| Formula | Symmetry | Functional | MLIP harmonic C_V(298 K) [J/(mol K)] |
|---|---|---|---|
| orthorhombic Fe2Ni2Ir | Cmcm | PET-OMat, harmonic, at constant volume, on a structure that the potential relaxed and DFT didn't | 116.5 |